Tm2MnS3Se in Cmc2_1 by PBE -> unit cell volume (Z = 4) 603.4 Å³, volume per atom 21.55 Å³
SrMg2Bi2 in P-3m1 by HSE06 -> unit cell volume (Z = 1) 160.2 Å³
orthorhombic ruthenium diboride by MACE-MPA-0 (machine-learned potential) -> unit cell volume 53.33 Å³, number of formula units Z 2
BiSb5Te9 in Cm by PBE+D3(BJ) -> unit cell volume (30 atoms) 955.3 Å³
CaBiAlTiO6 in Pc by r²SCANh -> unit cell volume 218.0 Å³, number of formula units Z 2
CoPt2Ni in I-4m2 by PBEsol -> unit cell volume (Z = 2) 103.3 Å³
Ni2MnTi3(PO4)6 in R3 by r²SCAN+U -> unit cell volume (hexagonal axes) 1304 Å³, number of formula units Z 3
shandite Rh3Sn2S2 in R-3m by PBE -> unit cell volume (hexagonal axes, 21 atoms) 380.2 Å³, volume per atom 18.11 Å³
SrMgAg2Zn2 in P-3m1 by PET-OMAD-S (machine-learned potential) -> unit cell volume (6 atoms) 126.0 Å³
Ca5AgGa2 in I4/mcm by r2SCAN -> unit cell volume (32 atoms) 939.8 Å³
CaZn3O4 in Amm2 by MACE-MPA-0+D3(BJ) (machine-learned potential) -> unit cell volume (Z = 2) 222.6 Å³
aluminum (Al) in Fm-3m by rSCAN -> unit cell volume (4 atoms) 63.99 Å³